Computed values

According to r²SCAN, TbCu4Al8 [I4/mmm, No. 139] has a volume of the conventional unit cell of 389.2 Å³ and a number of formula units Z of 2.